First-principles data

magnesium tantalum nitride (MgTaN2) (I4_1/amd, #141) by DFT-PBEsol → unit-cell volume 161.2 Å³, number of atoms in the cell 16
NbNiIn intermetallic (I4mm, #107) by DFT (r2SCAN) → unit-cell volume (Z = 2) 97.38 Å³, volume per atom 16.23 Å³
tungsten chromium nitride (WCrN2) (P3m1, #156) by DFT-PBE (remark: doubtful) → unit-cell volume (8 atoms) 74.37 Å³, volume per atom 9.296 Å³
gold indium chloride (AuInCl4) (C2/m, #12) by PET-OMAD-S+D3(BJ) (machine-learned potential) → unit-cell volume 285.0 Å³, number of formula units Z 2
CoAl2 intermetallic (Fddd, #70) by DFT (r2SCAN) → unit-cell volume 649.4 Å³, number of formula units Z 16, volume per atom 13.53 Å³
MnFe4Pt2Ni intermetallic (Pm, #6) by DFT (r2SCAN) → unit-cell volume 316.1 Å³, number of formula units Z 3
lithium tantalum molybdenum oxide (LiTaMoO6) (P-42_1m, #113) by DFT (r2SCAN) → unit-cell volume 201.6 Å³, number of formula units Z 2
lithium manganese oxide (Li6Mn2O7) (P-1, #2) by r²SCAN+U → unit-cell volume 129.1 Å³, number of formula units Z 1
La2GaTe (P4/mmm) by TM → unit-cell volume (Z = 1) 126.8 Å³
KErIn2I6 (R3) by r²SCAN+rVV10 → unit-cell volume (hexagonal axes, 30 atoms) 1318 Å³
RbKZnSn (P21/m) by DFT (LDA) → unit-cell volume 271.7 Å³, number of atoms in the cell 8
HfRh2Cu intermetallic (P4/mmm, #123) by DFT (r2SCAN) → unit-cell volume (Z = 1) 58.32 Å³
Ca3O8P2 (R-3m, #166) by r²SCANh → unit-cell volume (hexagonal axes, 39 atoms) 441.5 Å³
BiFTe (P6_3mc, #186) by DFT (r2SCAN) → unit-cell volume (Z = 2) 167.4 Å³
Ti3MoNi2 intermetallic (P4/mmm, #123) by DFT (r2SCAN) → unit-cell volume 85.02 Å³, number of atoms in the cell 6, volume per atom 14.17 Å³
FeGa4 intermetallic (Im-3m, #229) by DFT (r2SCAN) → unit-cell volume 170.3 Å³, number of atoms in the cell 10, volume per atom 17.03 Å³
BeAl (P-6m2) by revPBE → unit-cell volume (2 atoms) 25.94 Å³
Ti2ZnGa3 intermetallic (P2/m, #10) by DFT-PBEsol → unit-cell volume (Z = 1) 89.40 Å³, volume per atom 14.90 Å³
BiSbTe2Br2 (Pm) by vdW-DF3-opt2 → unit-cell volume 208.1 Å³, number of atoms in the cell 6, volume per atom 34.69 Å³
VNb7 (P4/mmm) by hybrid DFT (HSE06) → unit-cell volume (8 atoms) 138.2 Å³
Ta2V2GeSi (P4mm) by PET-MAD-S 1.6 (machine-learned potential) → unit-cell volume 88.77 Å³, number of formula units Z 1
Ga3Al3N5P (Pmm2) by DFT-PBEsol → unit-cell volume 146.0 Å³, number of atoms in the cell 12
Al3As3In2P2 (Imm2, #44) by DFT-PBEsol → unit-cell volume 475.9 Å³, number of formula units Z 2
anti-CdI2-type OTi2 (P-3m1, #164) by DFT (r2SCAN) → unit-cell volume (Z = 1) 36.50 Å³